Computed values

r²SCAN predicts that TiNbCo2NiAl (C2/m) has a volumetric mass density of 7.395 g cm⁻³, a mean nearest-neighbor separation of 2.476 Å, a unit-cell edge length a of 8.437 Å, a unit-cell parameter b of 5.545 Å, a lattice parameter c of 6.918 Å and an angle between the a and c axes of the conventional cell of 107.1 °. HSE06 gives V on Hf's site in amorphous HfSiO4 (remark: this method failed its lab check; a learned potential made the glass) a CTL standard deviation across sites, (+1/0), relative to E_VBM of 0.43 eV, a CTL standard deviation across sites, (0/-1), relative to E_VBM of 0.50 eV and a CTL standard deviation across sites, (-1/-2), relative to E_VBM of 0.58 eV. r²SCAN gives MgNi6P4 (P-6m2, no. 187) an imaginary dielectric function ε2 (interband only) at 0.5 eV of 86, an imaginary dielectric function ε2 (interband only) at 0.75 eV of 59, an imaginary dielectric function ε2 (interband only) at 1 eV of 46, an imaginary dielectric function ε2 (interband only) at 1.25 eV of 23, an imaginary dielectric function ε2 (interband only) at 1.5 eV of 17 and an imaginary dielectric function ε2 (interband only) at 2 eV of 13. r²SCAN predicts that Cu2MnSe4 (Imma, no. 74) has an incompressibility of 67 GPa. r2SCAN+rVV10 predicts that KHCl2 (I4/mcm, no. 140) has a formation energy from the elements of -1.50 eV atom⁻¹. r²SCAN gives MgTiRh2 (P4/mmm, no. 123) a color coordinate L* of 75, a CIELAB a* (+ red, − green) of 2, a CIELAB yellow-blue coordinate b* of 1 and a CIE 1976 a,b chroma of 2. HSE06 predicts that Al5P2AsSb2 (R3m, no. 160) (-3% (0001) biaxial strain) has a V/N of 23.2 Å³ per atom. As measured, CoSi2 (Fm-3m) has a formation enthalpy of -24.6 kcal/mol (298 K). HSE06 gives cobalt disilicide (I4/mcm, no. 140) a formation energy from the elements of -0.17 eV atom⁻¹. r²SCAN gives ZrMoSi (Pmmn, no. 59) a principal EFG component Vzz at the Zr site of 5.08 ×10²¹ V/m², an electric field gradient asymmetry η at the zirconium nucleus of 0.56, an abs(CQ) for Zr of 21.6 MHz, a maximum zirconium nuclear quadrupole resonance (NQR) frequency of 6.15 MHz, a principal EFG component Vzz at the Mo site of -5.74 ×10²¹ V/m² and an electric field gradient asymmetry η at the molybdenum nucleus of 0.50. r2SCAN+rVV10 gives Cd2ZrF8·6H2O (C2/c, no. 15) a hole effective mass at 5° from the normal to the ab plane of 5.9 m₀, a hole effective mass along b of 19 m₀ and an effective mass of holes at 5° to the a-axis of 23 m₀. MACE-MPA-0 (machine-learned potential) gives Nb4MnCrB4 (P4/m, no. 83) a V/N of 11.5 Å³ per atom. DD-RSH-CAM gives interstitial Al in ceria (CeO2) (Fm-3m) a FWHM at room temperature of the luminescence from hole capture by a centre of charge +2 of 0.67 eV. r²SCAN gives Sc4CoRhCu2 (R-3m, no. 166) an elastic tensor component C11 of 170 GPa, an elastic tensor component C12 of 75.9 GPa, an elastic tensor component C13 of 71.6 GPa, an elastic tensor component C33 of 175 GPa, an elastic tensor component C44 of 43.1 GPa and an elastic tensor component C14 of -5.9 GPa. HSE06 + spin-orbit coupling gives hole carriers in Cu2MgSnTe4 (I-4, no. 82) a max. power factor/τ (T = 300 K) of 5.1 ×10¹⁰ W/(m K² s), a max. power factor/τ (T = 600 K) of 16 ×10¹⁰ W/(m K² s) and a max. power factor/τ (T = 900 K) of 32 ×10¹⁰ W/(m K² s). r²SCAN predicts that La2Mn3Ge5 (Ibam, no. 72) has a partial DOS of La 5d states at EF per eV and La atom of 0.51, a partial DOS of La 4f states at EF per eV and La atom of 0.087, a partial DOS of Mn 3d states at EF per eV and Mn atom of 0.59, a partial DOS of Ge 4s states at EF per eV and Ge atom of 0.031 and a partial DOS of Ge 4p states at EF per eV and Ge atom of 0.21. r²SCAN gives the (10-10) surface of YMgAl (P-62m, no. 189) (remark: on the YMgAl side of (10−10), next to Al, Mg and Y) a H2 dissociated-state energy with the fragments next to each other (r2SCAN meta-GGA) of -1.74 eV.